| Formula | Space group | Functional | Result |
|---|---|---|---|
| Pd2Ni | No. 164 | r2SCAN+rVV10 | max. atomic moment 1.15 μ_B; magnetisation μ0M 0.00 T; magnitude of the spin polarization at the Fermi level 0.00 %; E(lowest non-FM order) − E(FM) -18.6 meV per magnetic atom |
| nickel(II) metavanadate | No. 136 | r2SCAN+U | max. atomic moment 1.64 μ_B; magnetisation μ0M 0.00 T; E(lowest non-FM order) − E(FM) -3 meV per magnetic atom |